Computed values

Compound; Space group; Theory; Result
NaLiNi(PO4)F; P21/c, monoclinic; r²SCAN+U; "Na-projected mean phonon frequency 175 cm^-1; Li-projected mean phonon frequency 393 cm^-1; Ni-projected mean phonon frequency 228 cm^-1; P-projected mean phonon frequency 647 cm^-1; O-projected mean phonon frequency 509 cm^-1; F-projected mean phonon frequency 302 cm^-1"
sodium zinc orthosilicate; Pc, monoclinic; r2SCAN; "Na-projected mean phonon frequency 208 cm^-1; Zn-projected mean phonon frequency 191 cm^-1; Si-projected mean phonon frequency 582 cm^-1; O-projected mean phonon frequency 475 cm^-1"